DFT results

## cubic IrBaCsH6 (No. 216)
rev-vdW-DF2 results
E_f: -0.49 eV atom⁻¹

## Ag6TeO6 (R-3), at 300 K
r2SCAN results
frequency at which the normalised accumulated lattice thermal conductivity reaches 50%: 79 cm^-1
frequency at which the normalised accumulated lattice thermal conductivity reaches 90%: 295 cm^-1

## copper metaborate CuB2O4
r2SCAN results
E_f: -2.09 eV atom⁻¹

## film of Cd (10-11) on PbZrO3 (001)
r²SCAN+rVV10 with HSE06 band edges results
remark: this method failed a lab check: a barrier's change between two metals on one substrate
φBn: 0.97 eV
φBp: 2.57 eV

## cubic Au (gold) (No. 225)
HSE06+D3 results
elastic stiffness constant C33: 204 GPa
elastic stiffness constant C44: 51.0 GPa
elastic stiffness constant C66: 51.0 GPa
experiment: C44 43.6 GPa (single crystal, 298 K)

## trigonal TiNi (No. 157), at 8 GPa
r2SCAN results
DOS within ~0.4 eV of EF: 0.886 states/eV per atom
spin polarisation in the vicinity of the Fermi level: 21.15 %
highest spin moment of any atom: 0.376 Bohr magnetons

## cubic PdTi3 (No. 223)
r2SCAN results
logarithmic derivative of the magnetic moment with respect to volume: 1.81
B: 142 GPa

## interface of BiScO3 with KTaO3 on a (001) KTaO3 substrate
a dielectric-dependent hybrid with spin–orbit coupling results
remark: this method failed a lab check: barrier for electrons
ΔEc (KTaO3 relative to BiScO3): -0.587 eV

## Pr (0001)/CaBr2 (010) interface
r²SCAN+rVV10 results
shortest interfacial contact distance: 3.08 Å
interface dipole: -0.503 eV

## cubic ZnCu2Zr (No. 225)
r2SCAN results
pressure shift rate of the highest-frequency vibrational mode: 2.8 cm-1/GPa
Grueneisen coefficient of the highest-lying vibrational mode: 1.70
lowest mode Grüneisen parameter γi, excluding modes below 50 cm-1: 1.7
volumetric elastic modulus: 136 GPa

## tetragonal Ta3Ca2Li2O10 (No. 139)
r2SCAN results
g(EF): 0.15 per eV per atom

## orthorhombic Zn2Pd4Ca (No. 69)
r2SCAN results
main component Vzz of the EFG tensor at Ca: 2.01 ×10²¹ V/m²
electric field gradient asymmetry η at the calcium nucleus: 0.79
absolute value of eQV_zz/h at the calcium nucleus: 1.99 MHz
highest zero-field quadrupole resonance frequency of the Ca nuclei: 0.398 MHz
main component Vzz of the EFG tensor at Zn: -5.83 ×10²¹ V/m²
electric field gradient asymmetry η at the zinc nucleus: 0.03